{"formula": "Cs2CoRhS4", "sg": "Imm2", "xc": "BEEF-vdW", "remark": "doubtful: it includes the strain energy of another functional's geometry", "ΔE_mix vs. Immm CsCoS2 and Immm CsRhS2 [meV/atom]": -7.851}